[DFT-r2SCAN] orthorhombic LaCu6Au6 (#71): volume of the conventional unit cell (Z = 2) = 417.0 Å³, volume per atom = 16.04 Å³
[DFT-r2SCAN] rhombohedral Fe3ZnN (#166): unit cell volume (hexagonal axes) = 166.8 Å³, number of atoms in the cell = 15
[DFT-PBEsol] Ti2HfVN4 (R3m): unit-cell volume (hexagonal axes, Z = 3) = 230.9 Å³
[DFT-PBEsol] TiNiSi-type LaPtSn (Pnma): cell volume V (12 atoms) = 280.3 Å³, volume per atom = 23.36 Å³
[AM05] PbSnSeS (Pmm2): unit cell volume = 211.6 Å³, number of atoms in the cell = 8
[r2SCAN+U] CuFeO(AsO4) (Pnma): unit cell volume = 378.9 Å³, number of formula units Z = 4, volume per atom = 11.84 Å³
[DFT-PBE] cubic Fe3Pd2BiAs (#227): cell volume V = 1821 Å³, number of formula units Z = 16, volume per atom = 16.26 Å³
[DFT-r2SCAN] orthorhombic CdAsP (#24): volume of the unit cell = 286.5 Å³, number of atoms in the cell = 12
[DFT-r2SCAN] orthorhombic Sm5Rh4 (#62): volume of the unit cell (Z = 4) = 826.9 Å³
[vdW-DF-cx] half-Heusler MnAuSb (remark: not the ground state): volume of the unit cell = 264.1 Å³, number of atoms in the cell = 12, volume per atom = 22.01 Å³
[MACE-MPA-0 (machine-learned potential)] Li3POSe3 (Cm): unit cell volume = 318.1 Å³, number of atoms in the cell = 16
[r2SCAN+rVV10] tetragonal LuHf2NbO8 (#82): cell volume V = 271.0 Å³, number of atoms in the cell = 24